compound	symmetry	theory	remark	result
ZrCoNi2P	Pmm2	r²SCAN+rVV10	the magnetic order is undecided	net magnetic moment 2.39 μB per formula unit
orthorhombic Co4Zn2N	Cmmm, orthorhombic	r2SCAN	-	total magnetic moment 5.22 μB per formula unit
Bi17In6GaO36	P1	r²SCANh	-	total spin moment 0.00 μB/formula unit
orthorhombic Ce2Ir5B4	Fmmm, orthorhombic	r2SCAN	-	magnetic moment 2.06 μB/formula unit